First-principles data

At the r²SCAN level, Ni2ZrSi2 (I4/mmm) shows a vibrational entropy at 50 K of 6.0 J/(mol K), a vibrational entropy at 100 K of 30.5 J/(mol K), a vibrational entropy at 200 K of 82.0 J/(mol K), a vibrational entropy at 298 K of 122.5 J/(mol K), a vibrational entropy at 600 K of 203.0 J/(mol K) and a vibrational entropy at 1000 K of 265.5 J/(mol K).
According to r2SCAN+U, VCrSc2O6 (R3) has a vibrational entropy at 50 K of 4 J/(mol K), a vibrational entropy at 100 K of 24 J/(mol K), a vibrational entropy at 200 K of 90 J/(mol K), a vibrational entropy at 298 K of 156 J/(mol K), a vibrational entropy at 600 K of 304 J/(mol K) and a vibrational entropy at 1000 K of 425 J/(mol K).
At the r2SCAN+rVV10 level, SnCdAsP (I212121) shows a vibrational entropy at 50 K of 23.6 J/(mol K), a vibrational entropy at 100 K of 56.8 J/(mol K), a vibrational entropy at 200 K of 108.4 J/(mol K), a vibrational entropy at 298 K of 144.4 J/(mol K), a vibrational entropy at 600 K of 211.2 J/(mol K) and a vibrational entropy at 1000 K of 261.6 J/(mol K).
According to r²SCAN, TiBaTeO6 (P-31c) has a vibrational entropy at 50 K of 18.9 J/(mol K), a vibrational entropy at 100 K of 54.0 J/(mol K), a vibrational entropy at 200 K of 123.3 J/(mol K), a vibrational entropy at 298 K of 183.6 J/(mol K), a vibrational entropy at 600 K of 315.9 J/(mol K) and a vibrational entropy at 1000 K of 424.8 J/(mol K).
According to r2SCAN+rVV10, Bi2Te2S (R3m) has a vibrational entropy at 50 K of 47.5 J/(mol K), a vibrational entropy at 100 K of 108.0 J/(mol K), a vibrational entropy at 200 K of 185.5 J/(mol K), a vibrational entropy at 298 K of 233.5 J/(mol K), a vibrational entropy at 600 K of 319.5 J/(mol K) and a vibrational entropy at 1000 K of 383.0 J/(mol K).
According to r²SCAN, ZrSc3Li3Se8 (R-3m) has a vibrational entropy at 50 K of 48 J/(mol K), a vibrational entropy at 100 K of 168 J/(mol K), a vibrational entropy at 200 K of 370 J/(mol K), a vibrational entropy at 298 K of 508 J/(mol K), a vibrational entropy at 600 K of 762 J/(mol K) and a vibrational entropy at 1000 K of 951 J/(mol K).
At the r²SCAN level, FeCu4Ge2S7 (C2) shows a vibrational entropy at 50 K of 45 J/(mol K), a vibrational entropy at 100 K of 136 J/(mol K), a vibrational entropy at 200 K of 298 J/(mol K), a vibrational entropy at 298 K of 417 J/(mol K), a vibrational entropy at 600 K of 648 J/(mol K) and a vibrational entropy at 1000 K of 823 J/(mol K).
At the r²SCAN level, Co2DySi2 (I4/mmm) shows a vibrational entropy at 50 K of 7.0 J/(mol K), a vibrational entropy at 100 K of 30.5 J/(mol K), a vibrational entropy at 200 K of 81.0 J/(mol K), a vibrational entropy at 298 K of 121.5 J/(mol K), a vibrational entropy at 600 K of 202.0 J/(mol K) and a vibrational entropy at 1000 K of 264.0 J/(mol K).